Simulation summary

| Formula | Symmetry | Theory | Remark | Result |
|---|---|---|---|---|
| β-CsCl | - | PBE | - | volume of the conventional unit cell (8 atoms) 353.2 Å³; volume per atom 44.15 Å³ |
| CaWO<sub>4</sub> | #88 | HSE06 | - | cell volume V (24 atoms) 315.8 Å³ |
| NdY | R-3m | PBE | not the ground state | unit cell volume (hexagonal axes, Z = 3) 201.6 Å³ |
| Zn4SSe2Te | P3m1 | PET-MAD-S 1.6 (machine-learned potential) | - | unit cell volume 186.8 Å³; number of formula units Z 1 |
| cubic SrSnO3 | Pm-3m | LAK | - | volume of the unit cell (5 atoms) 67.91 Å³ |
| SnCdO<sub>2</sub> | #99 | rev-vdW-DF2 | - | unit cell volume 69.64 Å³; number of formula units Z 1 |
| MgAg<sub>2</sub>Sn | #123 | HSE06 | - | conventional cell volume 78.60 Å³; number of formula units Z 1 |
| YGaMoO<sub>6</sub> | #19 | r2SCAN | - | cell volume 414.7 Å³; number of atoms in the cell 36 |